1. KVCl4 (space group I41/amd): r2SCAN+U+rVV10 computed VBM–CBM gap 2.15 eV
2. orthorhombic perovskite calcium hafnate: r²SCAN r2SCAN high-frequency relative permittivity 4.09
3. Sc4Pt2AgAu (space group R-3m, No. 166): r²SCAN number of 3d electrons per scandium atom in filled states 1.8, centre of gravity of the occupied Sc 3d states with respect to the Fermi energy -2.59 eV, number of 5d electrons per platinum atom in filled states 9.0, centre of gravity of the occupied Pt 5d states with respect to the Fermi energy -3.65 eV, number of 4d electrons per silver atom in filled states 9.7, centre of gravity of the occupied Ag 4d states with respect to the Fermi energy -5.63 eV
4. LiBaSb (space group P6_3/mmc, No. 194), electrons: HSE06 + SOC thermoelectric power at 600 K and a carrier density of 1e+18 cm⁻³ -598 uV/K, thermoelectric power at 600 K and a carrier density of 1e+19 cm⁻³ -400 uV/K, thermoelectric power at 600 K and a carrier density of 1e+20 cm⁻³ -213 uV/K, thermoelectric power at 600 K and a carrier density of 1e+21 cm⁻³ -80 uV/K
5. Y4AuGaO (space group Cmcm, No. 63): r²SCAN principal EFG component Vzz at the Ga site -0.36 ×10²¹ V/m², Ga quadrupolar asymmetry parameter ηQ 0.23, magnitude of e²qQ/h at the Ga site 1.48 MHz, frequency of the uppermost Ga NQR line 0.747 MHz, principal EFG component Vzz at the O site 3.24 ×10²¹ V/m², O quadrupolar asymmetry parameter ηQ 0.03
6. Mg3ZnO4 (space group I4/mmm): PBE0 electronic band gap at the PBE0 level 5.15 eV
7. K3SeF7 (space group P4/mbm, No. 127): r²SCAN computed VBM–CBM gap 4.58 eV
8. La3ZnIn2 (space group P4/mmm): r²SCAN formation energy -0.54 eV atom⁻¹
9. Sb2Se3 (space group P21/m): r2SCAN+rVV10 avg. Bader charge (Sb) 0.99 e, avg. Bader charge (Se) -0.66 e
10. KLaSn2O6 (space group I-42m, No. 121), (001) plane strained biaxially by +1%: r²SCAN lattice parameter a 5.728 Å, lattice parameter c 8.203 Å, theoretical density 6.310 g cm⁻³, average nearest-neighbor distance ⟨dNN⟩ 2.171 Å, minimum first-shell distance around O 2.051 Å, maximum distance from O to its first-shell neighbors 2.077 Å
11. YScRu4 (space group F-43m, No. 216): r²SCAN avg. Bader charge (Y) 1.63 e, avg. Bader charge (Sc) 1.58 e, avg. Bader charge (Ru) -0.80 e
12. Ni2AuSn4 (space group R-3m, No. 166): r2SCAN+rVV10 density of states within about 0.2 eV of the Fermi energy 0.345 states/eV per atom
13. Pmmn CuTe(001)/Fm-3m Au(100) interface, coincidence cell 3: r2SCAN+rVV10 W_sep 0.831 J/m^2, shortest film–substrate distance 2.82 Å, contact potential across the interface -0.492 eV
14. epsilon-vanadyl phosphate (space group Cc, No. 9), T/K = 600: r²SCAN median phonon MFP for thermal transport 7.5 nm, median heat-carrier speed 3.2 km/s, median relaxation time of heat-carrying phonons 2.1 ps
15. SrBi(BF4)F6 (space group P21/c): r²SCAN shear modulus of elasticity 14.0 GPa, Young modulus 35.7 GPa, lateral contraction ratio ν 0.27, theoretical density 4.24 g cm⁻³, hydrostatic bulk modulus 25.5 GPa, elastic anisotropy (universal index) 0.73
16. InGaAlAs3 (space group Pmm2): PET-OMat-S (machine-learned potential) bulk modulus B0 58 GPa
17. Ta5Ru6Cu (space group Immm, No. 71): r²SCAN plasma frequency 3.06 eV, square root of the mean-square Fermi velocity 3.21 ×10⁵ m/s, product of electrical resistivity ρ and carrier mean free path λ 18.7 ×10⁻¹⁶ Ω m², lowest plasma frequency ωp 2.53 eV, max. plasma freq. 3.89 eV, best-axis ρλ 12.0 ×10⁻¹⁶ Ω m²
18. PbIn2SnCl6 (space group R3, No. 146): r2SCAN+rVV10 volume 29.1 Å³/atom
19. TlRhVCl6 (space group P312, No. 149): r2SCAN+U+rVV10 m*_DOS (electrons) 2.7 m0, 300 K effective density of conduction-band states NC 1.1e+20 cm^-3, separation between the lowest conduction band and the next one of the same spin 0.15 eV, energy offset to the CBM of the other spin channel 0.04 eV, hole mass 5.6 m0, effective hole mass for density of states calculations 4.8 m0
20. AuSI (space group P-1, No. 2): HSE06+D3(BJ) computed VBM–CBM gap 0.77 eV
21. C14H13IN2O3 (space group P-1, No. 2): r2SCAN+rVV10 m*_DOS (electrons) 8.6 m0, 300 K effective density of conduction-band states NC 6.3e+20 cm^-3, energy offset of the second conduction band from the first 0.02 eV, hole mass 4.5 m0, effective hole mass for density of states calculations 6.2 m0, effective density of states for holes at room temperature 3.9e+20 cm^-3
22. Na4Cr3VSe8 (space group R-3m): r²SCAN width of the fully spin-polarized energy window below the VBM 0.18 eV, onset of opposite-spin states above the bottom of the conduction band 1.10 eV
23. Ag(001)/OsB2(110) interface: r2SCAN+rVV10 W_sep 2.47 J/m^2, Wad (capped at 2γ_metal) 2.47 J/m^2, Young–Dupré contact angle 25 degrees, equilibrium interfacial distance d0 2.04 Å
24. TiNi (space group R3m): r²SCAN theoretical density 6.57 g cm⁻³, signed distance to the hull of all other phases (positive above) 54 meV per atom, cohesive energy per atom 5.01 eV atom⁻¹, D(EF) 0.88 per eV per atom [measured: TiNi (phase not stated): density 6450 kg/m³]